Calculated properties

Cm2AsSe [R-3m]; r2SCAN+rVV10; formation energy with SOC -1.806 eV atom⁻¹; DOS at the Fermi level (SOC included) 0.41 per eV per atom